Simulation summary

| Compound | Symmetry | System | Theory | Remark | Result | experiment |
|---|---|---|---|---|---|---|
| BaMoO4 | P2_1/m | - | HSE06+BSE | - | binding energy of the lowest direct exciton 2.278 eV; energy of the lowest bright exciton 4.338 eV; refractive index at 589 nm with excitons 1.950 | - |
| Ca2LaNi2Pt7 | R-3m | - | r2SCAN | - | bulk modulus 158 GPa | - |
| GeH on arsenene | - | - | r2SCAN+rVV10 with HSE06 band edges | - | electron barrier from the lower sheet into the upper 0.403 eV | - |
| Cr3Mg2S8Sc(01-12) surface | R-3m | half a layer of Mg termination above S, from the bulk band edges | r2SCAN | - | surface ionization energy 6.13 eV | - |
| AlCo2Si2 | P-4c2 | - | r2SCAN | - | formation energy -0.23 eV/atom | - |
| NiZnAl | P42/mmc | on the lattice of NiZnGa | PBEsol | - | density of states within about 0.2 eV of the Fermi level 0.373 states/eV per atom; largest spin moment on one atom 0.000 μB; Drude plasma energy (mean over directions) 6.444 eV; Drude plasma energy (in the basal plane) 7.003 eV; Drude plasma energy (along c) 5.144 eV; resistivity times mean free path, ρλ (mean over directions) 9.955 10⁻¹⁶ Ω m² | - |
| BaS3 (100)/ZnF2 (110) heterointerface | - | - | r2SCAN+rVV10 with HSE06 band edges | - | valence offset (film less substrate) 3.50 eV; conduction offset (film less substrate) -0.20 eV | - |
| La2O4Sr | Pnma | - | r2SCAN | - | mean Bader basin volume (Sr) 17.4 Å³; mean Bader basin volume (La) 18.7 Å³; mean Bader basin volume (O) 15.5 Å³ | - |
| O4PRu | Cmcm | - | r2SCAN | - | Neel temperature 17 K; mean field temperature 33 K; Curie Weiss temperature -14 K; magnon bandwidth 22 meV; fastest magnon speed 5.9 km/s; slowest magnon speed 2.2 km/s | - |
| Na6OPo2 | P-3m1 | - | PBEsol | doubtful | static dielectric constant 13.5 | - |
| B2MgO5Sr(100) surface | P2_1/c | O termination above O and MgB | r2SCAN | - | filled surface states above valence top 0.15 eV; empty surface states below conduction bottom 0.47 eV; tensile surface stress averaged over directions 1.3 N/m | - |
| Al7C3N3 | P63mc | - | r2SCAN | - | percent change of axes for 1 percent of volume (a) 0.34; percent change of axes for 1 percent of volume (c) 0.33 | - |
| Y2GaAl3 | Pmm2 | - | r2SCAN | - | shear modulus 60.3 GPa; Young's modulus 144 GPa; Poisson ratio 0.19; density 4.37 g/cm³; hydrostatic bulk modulus 72.9 GPa; universal anisotropy index 1.3 | - |
| Ca4O5Zn | I4 | (001) plane strained biaxially by +1.5% | HSE06 | - | volume 13.4 Å³/atom | - |
| InSbO4 | I41md | - | r2SCAN | - | electron mass (in the ab plane) 0.25 m_e; electron mass (along c) 0.22 m_e | - |
| InV5 | Cmmm | - | r2SCAN | - | bulk modulus 133 GPa | - |
| B6IrMg2 | Pbam | - | r2SCAN | - | nearest neighbours (B–B) 1.71 Å; nearest neighbours (Ir–B) 2.26 Å; nearest neighbours (Mg–B) 2.44 Å | - |
| AuCs2Sb | Cmcm | - | r2SCAN | - | bulk modulus 14 GPa | - |
| BN3Zr4 | Pm-3m | isolated Si impurity | r2SCAN | it replaces N; with a chemical potential of -3.56 eV for the replaced atom | heat of solution from its element 1.51 eV | - |
| C4H5LiO2 | C2/c | valence-band holes | r2SCAN + spin-orbit coupling | - | Seebeck coefficient at 300 K (doping 1e+18 per cm³) 618 μV/K; Seebeck coefficient at 300 K (doping 1e+19 per cm³) 420 μV/K; Seebeck coefficient at 300 K (doping 1e+20 per cm³) 228 μV/K | - |
| Rb3GdSb2O6 | P-3m1 | - | r2SCAN | - | electrons per atom (filled shells, Sb 5s) 1.3; band centre from the valence band top (filled shells, Sb 5s) -6.51 eV; electrons per atom (filled shells, Sb 5p) 1.8; band centre from the valence band top (filled shells, Sb 5p) -3.15 eV; electrons per atom (filled shells, O 2p) 5.1; band centre from the valence band top (filled shells, O 2p) -2.15 eV | - |
| AlFeIrZr | F-43m | temperature: 300 K | r2SCAN | - | frequency below which heat is carried in 100 nm grains (50%) 99 cm-1; frequency below which heat is carried in 100 nm grains (90%) 250 cm-1 | - |
| B20 GeRu | P2_13 | - | r2SCAN | - | bulk modulus 187 GPa | - |
| SiO2 | C2/c | - | r2SCAN | - | energy above hull 12 meV/atom; cohesive energy 6.46 eV/atom; density 2.10 g/cm³ | SiO2 (amorphous, fused quartz glass): density 2.2 g/cm³ (293 K); SiO2 (α-quartz, P3121): cohesive energy 1857 kJ/mol (298 K, atomisation enthalpy at 25 °C) |
| MgPd8Sn2 | Immm | - | r2SCAN | - | field gradient Vzz (Mg) -0.15 ×10²¹ V/m²; field gradient's asymmetry (Mg) 0.32; quadrupole coupling size (Mg) 0.722 MHz; highest NQR line (Mg) 0.213 MHz; field gradient Vzz (Sn) -2.93 ×10²¹ V/m²; field gradient's asymmetry (Sn) 0.79 | - |
| O4PSc | I4_1/a | - | r2SCAN | - | bulk modulus 188 GPa | - |
| BiLuO4 | C2/c | - | SevenNet-l3i5 (machine-learned potential) | - | volume 13.0 Å³/atom | - |
| In4BAsP2Sb2 | Cm | - | PBEsol | - | longitudinal speed of sound in a polycrystal 4.316 km/s; transverse speed of sound in a polycrystal 2.369 km/s; elastic Debye temperature 266.3 K | - |
| O2Zr3 | R-3c | - | HSE06 | - | theoretical band gap 0.00 eV | - |
| Ti4CN | Imma | - | r2SCAN, from the Fermi surface | - | mean plasma frequency 2.78 eV | - |
| In2GaSn2 | C2/m | - | r2SCAN | - | mean Bader basin volume (In) 25.4 Å³; mean Bader basin volume (Ga) 20.4 Å³; mean Bader basin volume (Sn) 27.3 Å³ | - |
| Y3ONSe2 | C2/m | - | r2SCAN | - | gap slope with pressure -31.0 meV/GPa; theoretical gap slope with log volume 2.37 eV; theoretical least direct gap slope with log volume 1.86 eV; hydrostatic bulk modulus 76.3 GPa | - |